DFT results

formula  symmetry  functional  result
RbLaCdCl6  P-31c, no. 163  r²SCAN+rVV10  field gradient Vzz (Rb) -0.114 ×10²¹ V/m²; field gradient's asymmetry (Rb) 0.00; quadrupole coupling size (Rb) 0.367 MHz; highest NQR line (Rb) 0.184 MHz; field gradient Vzz (La) 2.79 ×10²¹ V/m²; field gradient's asymmetry (La) 0.00
ordered Na0.5Li1.5Si2O5  C2/m, no. 12  r²SCAN+rVV10  shear modulus 29 GPa; Young's modulus 74 GPa